{"compound": "Sr4ScV3O12", "space_group": "I4/mmm", "method": "r2SCAN+U", "energy above the convex hull [meV atom⁻¹]": 35, "mass per unit volume [g/cm³]": 5.19}
{"compound": "Rb2CaThO4", "space_group": "P2/m", "method": "r2SCAN", "energy above the convex hull [meV atom⁻¹]": 22, "atomisation energy per atom [eV per atom]": 5.45, "mass per unit volume [g/cm³]": 5.71, "formation energy per atom including spin-orbit coupling [eV per atom]": -2.844}
{"compound": "U2H2BrCl3", "space_group": "P3m1", "method": "r2SCAN+rVV10", "energy above the convex hull [meV atom⁻¹]": 15, "atomisation energy per atom [eV per atom]": 4.38, "mass per unit volume [g/cm³]": 6.26, "formation energy per atom including spin-orbit coupling [eV per atom]": -1.587}
{"compound": "Li4BeF6", "space_group": "Cc", "method": "r2SCAN", "energy above the convex hull [meV atom⁻¹]": 46, "atomisation energy per atom [eV per atom]": 4.62, "mass per unit volume [g/cm³]": 2.29}
{"compound": "C5H5Br3GaN", "space_group": "P21/c", "method": "r2SCAN+rVV10", "energy above the convex hull [meV atom⁻¹]": 138, "atomisation energy per atom [eV per atom]": 4.47, "mass per unit volume [g/cm³]": 2.69}
{"compound": "K3Bi3ZrS8", "space_group": "R-3m", "method": "r2SCAN+rVV10", "energy above the convex hull [meV atom⁻¹]": 2, "atomisation energy per atom [eV per atom]": 3.86, "mass per unit volume [g/cm³]": 4.37, "formation energy per atom including spin-orbit coupling [eV per atom]": -1.053}
{"compound": "Cs4TlPu3O12", "space_group": "I4/mmm", "method": "r2SCAN+U", "energy above the convex hull [meV atom⁻¹]": 58, "mass per unit volume [g/cm³]": 7.58}
{"compound": "FeSO3", "space_group": "Pnma", "method": "r2SCAN+U", "energy above the convex hull [meV atom⁻¹]": 105, "mass per unit volume [g/cm³]": 3.99}
{"compound": "LiAlGeS4", "space_group": "I-4", "method": "r2SCAN", "energy above the convex hull [meV atom⁻¹]": 17, "atomisation energy per atom [eV per atom]": 3.98, "mass per unit volume [g/cm³]": 2.59}
{"compound": "NaSr2AcO4", "space_group": "P2/m", "method": "r2SCAN", "energy above the convex hull [meV atom⁻¹]": 49, "atomisation energy per atom [eV per atom]": 5.28, "mass per unit volume [g/cm³]": 5.89, "formation energy per atom including spin-orbit coupling [eV per atom]": -2.837}
{"compound": "CuCl2·2H2O", "space_group": "Pmna", "method": "r2SCAN+U+rVV10", "energy above the convex hull [meV atom⁻¹]": 0.0, "mass per unit volume [g/cm³]": 2.66, "lab value": "density = 2.51 g/cm³ (orthorhombic, 298 K)"}
{"compound": "Rb2PbMnI6", "space_group": "R-3", "method": "r2SCAN+U+rVV10", "energy above the convex hull [meV atom⁻¹]": 43, "mass per unit volume [g/cm³]": 4.72, "formation energy per atom including spin-orbit coupling [eV per atom]": -1.095}
{"compound": "MgCl2·H2O", "space_group": "Pnma", "method": "r2SCAN+rVV10", "energy above the convex hull [meV atom⁻¹]": 0.0, "atomisation energy per atom [eV per atom]": 3.69, "mass per unit volume [g/cm³]": 2.10}
{"compound": "Cs2PuI4Br2", "space_group": "C2/m", "method": "r2SCAN+rVV10", "energy above the convex hull [meV atom⁻¹]": 6, "atomisation energy per atom [eV per atom]": 3.17, "mass per unit volume [g/cm³]": 5.14, "formation energy per atom including spin-orbit coupling [eV per atom]": -1.618}
{"compound": "TlCuPO4", "space_group": "C2/c", "method": "r2SCAN+U", "energy above the convex hull [meV atom⁻¹]": 0.0, "mass per unit volume [g/cm³]": 5.75, "formation energy per atom including spin-orbit coupling [eV per atom]": -1.762}
{"compound": "Nb3Sb2Te5", "space_group": "I-43m", "method": "r2SCAN", "energy above the convex hull [meV atom⁻¹]": 6, "atomisation energy per atom [eV per atom]": 4.04, "mass per unit volume [g/cm³]": 7.96, "formation energy per atom including spin-orbit coupling [eV per atom]": -0.456}
{"compound": "K4Tl2S5", "space_group": "P-1", "method": "r2SCAN+rVV10", "energy above the convex hull [meV atom⁻¹]": 4, "atomisation energy per atom [eV per atom]": 3.12, "mass per unit volume [g/cm³]": 3.74, "formation energy per atom including spin-orbit coupling [eV per atom]": -0.959}
{"compound": "Rb3TbY2S6", "space_group": "C2/m", "method": "r2SCAN+rVV10", "remark": "4f levels left out", "energy above the convex hull [meV atom⁻¹]": 0.0, "mass per unit volume [g/cm³]": 4.02}
{"compound": "Ca(OH)Cl", "space_group": "P63mc", "method": "r2SCAN", "energy above the convex hull [meV atom⁻¹]": 0.0, "atomisation energy per atom [eV per atom]": 4.49, "mass per unit volume [g/cm³]": 2.42}
{"compound": "TaV2O6", "space_group": "Amm2", "method": "r2SCAN+U", "energy above the convex hull [meV atom⁻¹]": 7, "mass per unit volume [g/cm³]": 6.55, "formation energy per atom including spin-orbit coupling [eV per atom]": -2.786}
{"compound": "RbTbP4O12", "space_group": "P21/c", "method": "r2SCAN", "remark": "4f levels left out", "energy above the convex hull [meV atom⁻¹]": 0.0, "mass per unit volume [g/cm³]": 3.85}
{"compound": "C20H22N2O", "space_group": "P1", "method": "r2SCAN+rVV10", "energy above the convex hull [meV atom⁻¹]": 141, "atomisation energy per atom [eV per atom]": 4.94, "mass per unit volume [g/cm³]": 1.26}
{"compound": "CsZn2NpCl8", "space_group": "R-3", "method": "r2SCAN+rVV10", "energy above the convex hull [meV atom⁻¹]": 51, "atomisation energy per atom [eV per atom]": 3.56, "mass per unit volume [g/cm³]": 3.91, "formation energy per atom including spin-orbit coupling [eV per atom]": -1.909}
{"compound": "LiAg3Te2", "space_group": "C2/m", "method": "r2SCAN", "energy above the convex hull [meV atom⁻¹]": 46, "atomisation energy per atom [eV per atom]": 2.78, "mass per unit volume [g/cm³]": 6.61, "formation energy per atom including spin-orbit coupling [eV per atom]": -0.324}
{"compound": "Ac(OH)3", "space_group": "P63/m", "method": "r2SCAN", "energy above the convex hull [meV atom⁻¹]": 0.0, "atomisation energy per atom [eV per atom]": 4.82, "mass per unit volume [g/cm³]": 5.86, "formation energy per atom including spin-orbit coupling [eV per atom]": -2.091}
{"compound": "PbHfGeO5", "space_group": "C2/c", "method": "r2SCAN", "energy above the convex hull [meV atom⁻¹]": 12, "atomisation energy per atom [eV per atom]": 5.85, "mass per unit volume [g/cm³]": 7.84, "formation energy per atom including spin-orbit coupling [eV per atom]": -2.399}
{"compound": "Al6Am4O12Te", "space_group": "I-43m", "method": "r2SCAN", "energy above the convex hull [meV atom⁻¹]": 1, "atomisation energy per atom [eV per atom]": 5.97, "mass per unit volume [g/cm³]": 5.89, "formation energy per atom including spin-orbit coupling [eV per atom]": -3.026}
{"compound": "NaLa2AlS5", "space_group": "Cmc21", "method": "r2SCAN", "energy above the convex hull [meV atom⁻¹]": 32, "atomisation energy per atom [eV per atom]": 5.04, "mass per unit volume [g/cm³]": 3.99}
{"compound": "Li2AgPaCl8", "space_group": "P-1", "method": "r2SCAN+rVV10", "energy above the convex hull [meV atom⁻¹]": 51, "atomisation energy per atom [eV per atom]": 3.84, "mass per unit volume [g/cm³]": 3.41, "formation energy per atom including spin-orbit coupling [eV per atom]": -1.866}
{"compound": "BaSb2S4", "space_group": "P21/c", "method": "r2SCAN+rVV10", "energy above the convex hull [meV atom⁻¹]": 0.0, "atomisation energy per atom [eV per atom]": 3.89, "mass per unit volume [g/cm³]": 4.55, "formation energy per atom including spin-orbit coupling [eV per atom]": -1.009}
{"compound": "Li3Ce2NpS6", "space_group": "C2/m", "method": "r2SCAN", "energy above the convex hull [meV atom⁻¹]": 35, "atomisation energy per atom [eV per atom]": 4.90, "mass per unit volume [g/cm³]": 4.53, "formation energy per atom including spin-orbit coupling [eV per atom]": -1.985}
{"compound": "La3WN5", "space_group": "I4/mcm", "method": "r2SCAN", "energy above the convex hull [meV atom⁻¹]": 26, "atomisation energy per atom [eV per atom]": 6.29, "mass per unit volume [g/cm³]": 7.82, "formation energy per atom including spin-orbit coupling [eV per atom]": -1.432}